When Y5InGe2 (I4/mcm) is calculated with r2SCAN, the Ge NQCC (absolute value) is 18.2 MHz and the highest Ge NQR frequency is 2.89 MHz. We ran MACE-MPA-0 (machine-learned potential) on Mn2CuMoO6 (R3) and found that its frequency of the lowest Γ-point optical mode (negative values denote imaginary frequencies) is 99.53 cm^-1. We ran r2SCAN+rVV10 on the strontium lanthanum telluride Sr4LaTe5 (I4/mmm) and found that its daylight transmittance of a 10 nm film is 89 %, its hyperbolic bandwidth is 0.28 eV and its interband ε2 averaged over 800–2500 nm is 3.6. We ran r2SCAN+rVV10 on Ba2P7I (P21/m) and found that its elastic constant C11 is 61.2 GPa, its elastic constant C12 is 14.9 GPa, its elastic constant C13 is 27.3 GPa, its elastic constant C22 is 58.9 GPa, its elastic constant C23 is 16.7 GPa and its elastic constant C33 is 60.9 GPa.